At the DFT-PBEsol level, Ir$_5$Pd in Cmmm shows a conventional cell volume (Z = 2) of 169.4 Å³.

According to DFT-HSE06, Co2Pd3Pt3 in Fmmm (remark: not the ground state; doubtful) has a conventional cell volume of 468.2 Å³ and a number of atoms in the cell of 32.

At the DFT-r2SCAN level, La$_2$AuZn$_3$ in Fmmm shows a conventional cell volume of 1104 Å³ and a number of atoms in the cell of 48.

According to DFT-r2SCAN, Co$_2$NiSi in Fm$\bar{3}$m has a conventional cell volume (Z = 4) of 169.6 Å³.